Simulation summary

compound & space group & case & functional & result \\
\hline
TlGdZnSe3 & Cmcm & - & r²SCAN+rVV10 & E_above_hull 31 meV per atom; cohesive energy 4.03 eV per atom; calculated density 6.84 g/cm3; energy of formation including the spin-orbit interaction -1.266 eV per atom \\
HgSc2Se2Te2 & C2 & +1.5% biaxial strain in the (001) plane & DFT-r2SCAN & E_strain 1.945 meV per atom; mean in-plane stress σ_∥ (positive = tensile) 0.616 GPa \\
NaPuGe2Br8 & P-1 & - & r²SCAN+U & magnitude of the Pu spin magnetic moment with spin-orbit coupling 4.64 μB; net spin magnetic moment including spin–orbit interaction 4.85 μB per formula unit \\
Sb4Se3 & R-3m & - & r²SCAN+rVV10 & formation enthalpy -0.18 eV per atom \\
4H-SiC & - & hydrogen interstitial & DFT-HSE06 & ε(+1/-1) − E_v 1.78 eV; E_c − ε(+1/-1) 1.36 eV \\
Rb2MgCdF6 & Fm-3m & +1.5% biaxial strain in the (001) plane & vdW-DF-C09 & computed E_gap 5.02 eV \\
Ca3FeN3 & Cmcm & (010) facet, 9.9 Å film & DFT-HSE06 & surface EA 1.67 eV \\
Ti2TaFe3 & P4/mmm & - & DFT-r2SCAN & Ti 3d orbital occupancy per atom 2.9; occupied Ti 3d band center relative to the Fermi level -2.17 eV; Ta 5d orbital occupancy per atom 4.1; occupied Ta 5d band center relative to the Fermi level -3.04 eV; Fe 3d orbital occupancy per atom 6.9; occupied Fe 3d band center relative to the Fermi level -2.06 eV \\
Y6NiBr10 & P-1 & hole carriers & HSE06 + SOC & Seebeck coefficient α for a doping density of 1e+18/cm³ at 300 K 584 μV/K; Seebeck coefficient α for a doping density of 1e+19/cm³ at 300 K 387 μV/K; Seebeck coefficient α for a doping density of 1e+20/cm³ at 300 K 197 μV/K; Seebeck coefficient α for a doping density of 1e+21/cm³ at 300 K 49 μV/K \\
NiV2O6 & Cmmm & on the lattice of NiTa2O6 & DFT-r2SCAN & computed E_gap 0.54 eV \\
Ta3FeNi & Cmme & 2 + 2 superlattice & DFT-PBEsol & average distance from Fe to its 9 nearest neighbors 2.603 angstrom \\
Y3Au3Ga8 & C2/m & - & DFT-r2SCAN & absorptive part of the interband relative permittivity at 0.5 eV 96; absorptive part of the interband relative permittivity at 0.75 eV 58; absorptive part of the interband relative permittivity at 1 eV 38; absorptive part of the interband relative permittivity at 1.25 eV 32; absorptive part of the interband relative permittivity at 1.5 eV 34; absorptive part of the interband relative permittivity at 2 eV 24 \\